DFT results

| formula | symmetry | functional | result |
|---|---|---|---|
| rhombohedral CoNi3O6 (cobalt nickel oxide) | R3, #146 | SevenNet-l3i5 (machine-learned potential) | unit-cell volume (hexagonal axes) 280.5 Å³; number of atoms in the cell 30 |
| hexagonal Zn4InCrO7 (zinc indium chromium oxide) | P6_3/mmc, #194 | PBE+U | unit-cell volume 322.4 Å³; number of formula units Z 2; volume per atom 12.40 Å³ |
| orthorhombic Ge3SiTi2 | C222_1, #20 | DFT (r2SCAN) | unit-cell volume 368.8 Å³; number of atoms in the cell 24; volume per atom 15.37 Å³ |
| monoclinic K2CaBr4 (potassium calcium bromide) | C2/m, #12 | PET-OMat-S (machine-learned potential) | unit-cell volume (Z = 2) 498.6 Å³; volume per atom 35.61 Å³ |
| Th2SnGeTe2 | Pmm2 | DFT (r2SCAN) | unit-cell volume (12 atoms) 344.3 Å³ |
| rock-salt SrO | Fm-3m | DFT (PBEsol) | unit-cell volume 134.5 Å³; number of atoms in the cell 8 |
| orthorhombic Ti2VGe6 (titanium vanadium germanide) | C222, #21 | DFT (PBEsol) | unit-cell volume (Z = 2) 270.5 Å³ |
| hexagonal Be5Sc intermetallic | P6/mmm, #191 | DFT (LDA) | unit-cell volume (Z = 1) 59.53 Å³ |